monoclinic In6Sn2Zn (C2/m)
functional: r²SCAN
main component V_zz of the EFG tensor at Zn: -3.75 ×10²¹ V/m²
η_Q(Zn): 0.76
Zn quadrupolar coupling magnitude: 11.1 MHz
highest pure quadrupole resonance frequency of zinc: 3.04 MHz
main component V_zz of the EFG tensor at Sn: -5.40 ×10²¹ V/m²
η_Q(Sn): 0.52

orthorhombic TlNiO3 (thallium nickelate) (Pnma)
functional: r²SCAN+U
main component V_zz of the EFG tensor at Tl: -14.6 ×10²¹ V/m²
η_Q(Tl): 0.47
main component V_zz of the EFG tensor at Ni: 0.44 ×10²¹ V/m²
η_Q(Ni): 0.96
Ni quadrupolar coupling magnitude: 1.71 MHz
highest pure quadrupole resonance frequency of nickel: 0.978 MHz

tetragonal GaPdSi2Sr (I-4m2)
functional: r²SCAN
main component V_zz of the EFG tensor at Si: -2.11 ×10²¹ V/m²
η_Q(Si): 0.17

Li2YPO (P4/mmm)
functional: r²SCAN
main component V_zz of the EFG tensor at P: 1.66 ×10²¹ V/m²
η_Q(P): 0.00
main component V_zz of the EFG tensor at O: -1.49 ×10²¹ V/m²
η_Q(O): 0.00
O quadrupolar coupling magnitude: 0.921 MHz
highest pure quadrupole resonance frequency of oxygen: 0.276 MHz